Simulation summary

We ran r2SCAN+rVV10 on KPb5ScO12 (space group No. 62) and found that its unit cell volume (Z = 4) is 1142 Å³.